crystal	symmetry	functional	calculated direct band gap [eV]
Zn$_{3}$Mo$_{2}$O$_{9}$	P2$_{1}$/m	r2SCAN meta-GGA	3.35